Computed values

Cs₂HgS (cesium mercury sulfide) (R3m) / r2SCAN+rVV10 / volume of the unit cell (hexagonal axes, 12 atoms): 558.1 Å³
TiMoSn intermetallic (I4/mmm) / r²SCAN / volume of the unit cell: 228.4 Å³ / number of formula units Z: 4 / volume per atom: 19.03 Å³